BaCdPF in R-3m by AFQMC on cohesion (against r2SCAN) → AFQMC correction to E_coh -0.07 eV atom⁻¹